According to r2SCAN+rVV10, Y5In2Bi2 (space group Cmce) has a N(E_F) with SOC of 0.41 per eV per atom.

At the DFT-PBEsol level, cubic Pb2YSbO6 (space group Fm-3m) (remark: doubtful) shows a hole effective mass (harmonic mean over directions) of 1.629 m₀.

At the r2SCAN+rVV10 shifted to the HSE06 gap level, BeIn2Se4 (space group I-4) shows a computed onset energy in excess of the band gap E_g of 0.04 eV, a direct absorption onset at α = 10 μm⁻¹ of 3.17 eV, an optical absorption coefficient for vertical transitions at a wavelength of 589 nm of 0.00 per μm and an ideal solar conversion efficiency of a 0.5 micron thick PV cell without phonon-assisted absorption of 17.1 %.

At the HSEsol level, monoclinic PbSn5Te6(010) surface (space group C2/m) (6.7 Å film) shows a computed VBM–CBM gap of 0.00 eV.

According to DFT-r2SCAN, monoclinic In3GaN4(20-1) surface (space group Cm) (outermost layer In, subsurface N) has an avg. surface energy γ_s of 1.95 J/m^2 and an isotropic part of the mean tensile surface stress of 0.4 N/m.

At the r2SCAN+U+rVV10 level, monoclinic CrBr2 (space group C2/m) shows a conduction-band effective mass of 6.90 m₀.

At the HSE06, on the structure from r2SCANh, of the electrons alone, at long wavelengths level, 3C-SiC (space group F-43m) shows a refractive index from the HSE06 hybrid functional of 2.524 and a birefringence Δn calculated with HSE06 of 0.000. When it is measured, the refractive index is 2.6 (zincblende). When SiC (phase not stated) is measured, the size of the birefringence is 0.043 (single crystal, at 589 nm).

At the DFT-r2SCAN level, tetragonal V7Sn (space group I4/mmm) shows an ε_1 at 633 nm of 2.3 and an imaginary part of the dielectric constant at a wavelength of 633 nm of 23.

At the DFT-r2SCAN level, Fe5Al2 (space group R-3m) shows a worst-axis ρ_0λ of 9.27 ×10⁻¹⁶ Ω m² and a spin polarization of the current of 77 %.

At the r2SCAN with HSE06 band edges level, cadmium-site dysprosium in tetragonal CdZn4O5 (space group I-4m2) (in the growth that favours it most) shows a defect formation energy E^f for a mid-gap Fermi level of -0.37 eV.

According to DFT-r2SCAN, tetragonal Y5Pd4Ga (space group P4/mmm) has an ε_1 at 633 nm of -4.5 and an imaginary part of the dielectric constant at a wavelength of 633 nm of 11.

According to DFT-r2SCAN, SrPH (space group R3m) has a V/N of 20.9 Å³/atom.